Computed values

| Compound | Space group | Functional | Volume [Å³/atom] |
|---|---|---|---|
| Cs2Rb2BaSrTh2O8 | C2/m | r2SCAN | 20.8 |